First-principles data

At the PBE level, Cu2 Mg1 (I4/mmm) shows a unit-cell volume (6 atoms) of 86.50 Å³. According to r2SCAN, Ca1 Ni4 Yb1 (F4̄3m) has a unit-cell volume (24 atoms) of 355.9 Å³. According to r2SCAN, Ge2 Hf1 O8 Ti1 (Immm) has a unit-cell volume (24 atoms) of 250.3 Å³ and a volume per atom of 10.43 Å³. At the r2SCAN level, Hf1 Mo1 Sb4 (Cm) shows a unit-cell volume (Z = 2) of 277.4 Å³. According to r2SCAN+U, O6 Si2 W1 (C2/c) has a unit-cell volume (36 atoms) of 444.6 Å³. At the r2SCAN level, As1 Cs1 Mg1 (P4/nmm) shows a unit-cell volume (6 atoms) of 186.6 Å³ and a volume per atom of 31.10 Å³. According to LAK, Al1 V1 W1 (P3m1) has a unit-cell volume (Z = 1) of 44.91 Å³. According to WC, Ba2 La1 Nb1 O6 (C2/m) has a unit-cell volume of 319.1 Å³ and a number of atoms in the cell of 20. According to PBEsol+D3, barium trisulfide (Aea2) has a unit-cell volume of 424.2 Å³ and a number of formula units Z of 4. According to HSEsol, Cl3 Rb1 Sc1 (P6₃/mmc) has a unit-cell volume (Z = 2) of 268.6 Å³. At the PET-OMat-S+D3(BJ) (machine-learned potential) level, As2 Ga3 Sb1 (P31m) shows a unit-cell volume (12 atoms) of 298.1 Å³. At the PBEsol level, Ag1 Al2 Co1 (P4/mmm) shows a unit-cell volume (Z = 1) of 54.45 Å³. According to r2SCAN, Ca1 La1 Ni2 (Amm2) has a unit-cell volume of 178.6 Å³, a number of atoms in the cell of 8 and a volume per atom of 22.32 Å³. According to PBEsol, As1 B1 Ga2 Sb2 (P3m1) has a unit-cell volume (6 atoms) of 137.9 Å³. According to PET-OMat-S (machine-learned potential), Co3 Cu1 (P6̄m2) has a unit-cell volume (Z = 1) of 44.28 Å³. At the optB88-vdW level, Ba4 In1 Zn1 (P4/mmm) shows a unit-cell volume of 262.5 Å³ and a number of formula units Z of 1. At the r2SCAN+rVV10 level, NaLiHgGe (P-1) shows a unit-cell volume (Z = 2) of 194.3 Å³. According to HSE06, Al6 Co1 Fe1 Mn4 (Amm2) (remark: doubtful) has a unit-cell volume (Z = 2) of 339.9 Å³. According to r2SCAN, Pd8B (Fm-3m) has a unit-cell volume (36 atoms) of 515.2 Å³. At the HSE06 level, CuCd2GaTe3S (Cm) shows a unit-cell volume of 461.5 Å³, a number of atoms in the cell of 16 and a volume per atom of 28.84 Å³. At the r2SCAN level, Cu3 Se2 Ta1 Te2 (Cmm2) shows a unit-cell volume (16 atoms) of 394.7 Å³ and a volume per atom of 24.67 Å³. At the r2SCAN level, half-Heusler yttrium palladium bismuthide shows a unit-cell volume of 299.2 Å³, a number of atoms in the cell of 12 and a volume per atom of 24.93 Å³. According to r2SCAN, As1 In3 P2 (Imm2) has a unit-cell volume of 319.5 Å³ and a number of atoms in the cell of 12. According to r2SCAN, PrAsO4 (I41/a) has a unit-cell volume (24 atoms) of 307.1 Å³.